When CoZnCsH₆ in P312 is calculated with r2SCAN, the volume of the unit cell is 109.4 Å³ and the number of atoms in the cell is 9. We ran PBE on NiWNbSi₆ in I4mm and found that its unit cell volume is 245.5 Å³, its number of atoms in the cell is 18 and its volume per atom is 13.64 Å³. We ran r2SCAN+U+rVV10 on CrIn₄Br₇ in C2/m and found that its unit cell volume (24 atoms) is 720.0 Å³. When RbNaO8Br2 in R3m is calculated with LDA, the volume of the unit cell (hexagonal axes, 36 atoms) is 648.2 Å³. When Mo₃Ta in Cmmm is calculated with EAM (force field), the volume of the conventional unit cell is 128.9 Å³, the number of atoms in the cell is 8 and the volume per atom is 16.11 Å³. We ran HSE06 on Hf3Ti3In2 in C222 and found that its unit cell volume (16 atoms) is 320.6 Å³ and its volume per atom is 20.04 Å³. We ran PET-OMat-S+D3(BJ) (machine-learned potential) on GaB₃N₂P₂ in Imm2 and found that its cell volume V (Z = 2) is 223.4 Å³. When Al2O3 in I4/m is calculated with r2SCAN, the conventional cell volume (40 atoms) is 504.4 Å³.